Calculated properties

Compound & Space group & System & Theory & Remark & Result \\
\hline
Cu2ZnAsS4 & I-42m & - & PBEsol & - & DOS within ~0.2 eV of EF 0.388 states/eV per atom; Hill shear modulus 18.34 GPa; modulus of elasticity (Hill average) 51.12 GPa; c11 104.0 GPa; c12 68.42 GPa; c13 69.52 GPa \\
W2Ru & I4/mmm & - & LDA & - & DOS within ~0.2 eV of EF 1.080 states/eV per atom; mean magnitude of the group velocity on the Fermi surface 4.457 10⁵ m/s \\
Zr2O & Pnnm & - & PBEsol & - & DOS within ~0.2 eV of EF 0.472 states/eV per atom; direction-averaged Drude plasma frequency 3.197 eV; ρ0λ averaged over transport directions 18.68 10⁻¹⁶ Ω m² \\
Cu8AgAu & P2/m & - & r2SCAN+SOC & - & DOS within ~0.2 eV of EF 0.273 states/eV per atom \\
Ti3Au5 & P4/mmm & applied [001]–[100] shear of +1.5% & PBEsol & doubtful: the cells may be in different spin or electronic states, so their differences needn't come from the stated change & DOS within ~0.2 eV of EF 0.838 states/eV per atom; DOS spin polarization near EF -8.70 %; max. atomic spin moment ms 0.276 μ_B; strain energy -0.026 meV atom⁻¹ \\
W3Ir & Pm-3n & - & r2SCAN+SOC & - & DOS within ~0.2 eV of EF 0.948 states/eV per atom \\
NbMo2Se2Te4 & P-6m2 & - & r2SCAN+rVV10 & - & DOS within ~0.2 eV of EF 0.495 states/eV per atom \\
CoGa2 & P4/mmm & -1% biaxial strain in the (110) plane & r2SCAN+rVV10 & - & DOS within ~0.2 eV of EF 0.500 states/eV per atom; mean magnitude of the group velocity on the Fermi surface 5.620 10⁵ m/s; direction-averaged Drude plasma frequency 6.002 eV; ρ0λ averaged over transport directions 9.265 10⁻¹⁶ Ω m²; strain energy 2.256 meV atom⁻¹; average in-plane stress (tensile positive) -2.559 GPa \\
Rh2CoAl3 & P4/mmm & - & HISS & - & DOS within ~0.2 eV of EF 0.160 states/eV per atom; DOS spin polarization near EF 27.24 %; max. atomic spin moment ms 1.391 μ_B \\
Sr2PdAuIn4 & Amm2 & - & PBEsol & - & DOS within ~0.2 eV of EF 0.421 states/eV per atom \\
Y2RuPtZn & Imm2 & - & r²SCAN & - & DOS within ~0.2 eV of EF 0.494 states/eV per atom \\
TaMo6Cr & Cmmm & - & r²SCAN & - & DOS within ~0.2 eV of EF 0.552 states/eV per atom; Hill shear modulus 115.8 GPa; modulus of elasticity (Hill average) 302.5 GPa; Poisson's ratio (Voigt–Reuss–Hill average) 0.306; polycrystalline longitudinal sound velocity 6.173 km/s; shear sound speed (polycrystalline) 3.263 km/s \\
Zr4Cu3In & P4/mmm & - & LDA & - & DOS within ~0.2 eV of EF 0.964 states/eV per atom \\
Sc3CuGa3Ge2 & P-62m & - & OFR2 & - & DOS within ~0.2 eV of EF 0.470 states/eV per atom \\
PbSiAs2 & I-42d & on the lattice of CdSiAs2 & r²SCAN & - & DOS within ~0.2 eV of EF 0.208 states/eV per atom \\
W2RuNi & Pmm2 & +2% uniaxial strain parallel to [001] & AM05 & doubtful: the average over energy may be far from the value at the Fermi level itself, and can even change the other way & DOS within ~0.2 eV of EF 0.929 states/eV per atom \\